compound, space group, method, result
In2AlN3, P-3m1, GGA-PBEsol, volume of the unit cell (6 atoms) 66.59 Å³
triclinic C10H8MnN6O4S2, P-1, r2SCAN+rVV10, volume of the unit cell 347.2 Å³; number of formula units Z 1
tetragonal CdPb4SSe4, I-4m2, r2SCAN+rVV10, volume of the unit cell 719.3 Å³; number of atoms in the cell 20
trigonal Pb2ZnS2Se, P3m1, GGA-PBEsol, volume of the unit cell (6 atoms) 137.6 Å³; volume per atom 22.93 Å³